Calculated properties

VO2 (vanadium dioxide) (space group I4/m) | LDA (remark: other calculations of this phase find no net moment) | total spin moment: 1.00 μB per formula unit
Be4B (space group P4/nmm) | r2SCAN | total spin moment: 0.00 μB per formula unit